According to r2SCAN+rVV10, KNa2VO4 in I-42m (no spin) has a crystal density of 2.84 g/cm³ and an atomization energy per atom of 4.83 eV per atom.

At the r2SCAN+rVV10 level, Bi2CdLi2Mg in P-4m2, no. 115 shows a crystal density of 6.05 g/cm³, an energy relative to the most stable decomposition products of 5 meV atom⁻¹ and an atomization energy per atom of 2.33 eV per atom.

At the r2SCAN meta-GGA level, Hg2Pd3S2 in R-3m, no. 166 shows a crystal density of 9.61 g/cm³, an energy relative to the most stable decomposition products of 1 meV atom⁻¹, an atomization energy per atom of 3.08 eV per atom and a total density of states (TDOS) at E_F of 0.35 per eV per atom.

At the r2SCAN meta-GGA level, CdGe3Ir4Na2 in P4mm, no. 99 shows a crystal density of 10.38 g/cm³, an atomization energy per atom of 4.56 eV per atom and a total density of states (TDOS) at E_F of 0.28 per eV per atom.

At the r2SCAN+rVV10 level, Ga2MgTe4 in I-4, no. 82 shows a crystal density of 5.01 g/cm³, an energy relative to the most stable decomposition products of -5 meV atom⁻¹ and an atomization energy per atom of 3.13 eV per atom.

At the r2SCAN+U level, Br6Cs2NbV in P-3m1, no. 164 shows a crystal density of 4.50 g/cm³.

According to GGA-PBE, B2CIr2U in I4/mmm, no. 139 has a crystal density of 14.52 g/cm³, an energy relative to the most stable decomposition products of 9 meV atom⁻¹, an atomization energy per atom of 7.32 eV per atom and a total density of states (TDOS) at E_F of 0.74 per eV per atom.

At the r2SCAN meta-GGA level, GdRbS4 in P4/nbm, no. 125 shows a crystal density of 4.15 g/cm³, an energy relative to the most stable decomposition products of 0 meV atom⁻¹ and an atomization energy per atom of 4.18 eV per atom.

According to GGA-PBEsol, C3Ti2Zr in P-3m1, no. 164 has a crystal density of 5.689 g/cm³, a ⟨d_NN⟩ of 2.197 Å, a unit-cell edge length a of 3.136 Å, a unit-cell edge length c of 7.642 Å and a mean bond length between the Ti site and its 6 nearest neighbours of 2.180 Å.

At the GGA-PBEsol level, GeMgO2 in P21/m shows a crystal density of 3.981 g/cm³, a ⟨d_NN⟩ of 1.927 Å, a unit-cell edge length a of 4.718 Å, a length of lattice vector b of 3.155 Å, a unit-cell edge length c of 7.311 Å and a conventional-cell β of 98.77 degrees.

At the r2SCAN meta-GGA level, GeNbRu in Ima2, no. 46 shows a crystal density of 9.62 g/cm³, an energy relative to the most stable decomposition products of -1 meV atom⁻¹, an atomization energy per atom of 6.01 eV per atom and a total density of states (TDOS) at E_F of 0.60 per eV per atom.

According to r2SCAN+rVV10, Cl3INb in Imm2, no. 44 has a crystal density of 3.82 g/cm³, an energy relative to the most stable decomposition products of 63 meV atom⁻¹ and an atomization energy per atom of 3.74 eV per atom.

At the r2SCAN meta-GGA level, lithium zirconium nitride in R-3m, no. 166 shows a crystal density of 4.21 g/cm³.

According to r2SCAN+rVV10, cesium antimony bromide in P-3m1, no. 164 has a crystal density of 4.40 g/cm³, an energy relative to the most stable decomposition products of -34 meV atom⁻¹ and an atomization energy per atom of 2.87 eV per atom.

According to r2SCAN meta-GGA, Co4Ge3Zn5 in P4mm, no. 99 has a crystal density of 7.90 g/cm³, an atomization energy per atom of 3.15 eV per atom and a total density of states (TDOS) at E_F of 0.363 per eV per atom.

At the r2SCAN+D4 level, Cl5I3Si3 in P1, no. 1 shows a crystal density of 2.71 g/cm³.

At the r2SCAN meta-GGA level, ScTiAl3C4 in P63mc shows a crystal density of 3.63 g/cm³, an energy relative to the most stable decomposition products of 84 meV atom⁻¹, an atomization energy per atom of 6.07 eV per atom and a total density of states (TDOS) at E_F of 0.11 per eV per atom.

At the r2SCAN meta-GGA level, BaSe4SnTl2 in I-42m, no. 121 shows a crystal density of 6.53 g/cm³ and an atomization energy per atom of 3.42 eV per atom.

At the r2SCAN meta-GGA level, Li8Sb2O9 in P-1 shows a crystal density of 3.89 g/cm³, an energy relative to the most stable decomposition products of 14 meV atom⁻¹ and an atomization energy per atom of 4.29 eV per atom.

At the r2SCAN+rVV10 level, Bi2Br2O4Pb in Ccce, no. 68 shows a crystal density of 8.58 g/cm³, an energy relative to the most stable decomposition products of 37 meV atom⁻¹ and an atomization energy per atom of 3.68 eV per atom.

According to optB86b-vdW, strontium hydride chloride in P4/nmm, no. 129 has a crystal density of 3.58 g/cm³ and an energy relative to the most stable decomposition products of -55 meV atom⁻¹. Experiment gives SrHCl (P4/nmm) a density of 3.48 g/cm³ (PbClF type, 298 K).

At the r2SCAN+rVV10 level, Tl4BaS3 in R-3m shows a crystal density of 7.16 g/cm³ and an atomization energy per atom of 3.52 eV per atom.

According to r2SCAN+rVV10, iridium diboride in I4/mmm, no. 139 has a crystal density of 12.69 g/cm³, an atomization energy per atom of 6.76 eV per atom and a total density of states (TDOS) at E_F of 0.33 per eV per atom.

At the r2SCAN meta-GGA level, BaBe3O4 in P-62c, no. 190 shows a crystal density of 4.39 g/cm³ and an atomization energy per atom of 6.04 eV per atom.

According to GGA-PBE, Bi2ClLaO4 in P4/mmm, no. 123 has a crystal density of 7.39 g/cm³, an energy relative to the most stable decomposition products of -48 meV atom⁻¹ and an atomization energy per atom of 4.89 eV per atom.

At the r2SCAN+rVV10 level, actinium nitride in R3m, no. 160 shows a crystal density of 9.50 g/cm³ and an atomization energy per atom of 5.68 eV per atom.

At the r2SCAN+rVV10 level, cesium tetrachloroaluminate in Pnma, no. 62 shows a crystal density of 2.69 g/cm³, an energy relative to the most stable decomposition products of -51 meV atom⁻¹ and an atomization energy per atom of 3.77 eV per atom.

At the r2SCAN meta-GGA level, NiP2Si in P-1, no. 2 shows a crystal density of 4.13 g/cm³, an atomization energy per atom of 4.32 eV per atom and a total density of states (TDOS) at E_F of 0.153 per eV per atom.

According to optB86b-vdW, B2CsNbO6 in Cm, no. 8 has a crystal density of 3.84 g/cm³ and an energy relative to the most stable decomposition products of -11 meV atom⁻¹.

According to r2SCAN+rVV10, lead metasilicate in R-3, no. 148 has a crystal density of 6.67 g/cm³, an energy relative to the most stable decomposition products of 87 meV atom⁻¹ and an atomization energy per atom of 5.61 eV per atom. When PbSiO3 (phase not stated) is measured, the density is 6.49 g/cm³ (given as specific gravity).

At the r2SCAN+U level, beta-CoCsO2 shows a crystal density of 4.81 g/cm³ and an energy relative to the most stable decomposition products of -34 meV atom⁻¹.

At the r2SCAN meta-GGA level, Fe2O11Sr4Ti2 in Cc, no. 9 shows a crystal density of 5.04 g/cm³, an energy relative to the most stable decomposition products of 9 meV atom⁻¹ and an atomization energy per atom of 5.95 eV per atom.